[LAK] trigonal Mg3Sb2, +3% isotropic strain within the (0001) plane: strain energy per atom = 15.01 meV/atom, mean in-plane stress σ∥ (positive = tensile) = 2.832 GPa
[DFT-PBE] monoclinic H3B7O9 [No. 5]: ρ = 0.74 g/cc, cohesive energy (E_coh) = 5.99 eV/atom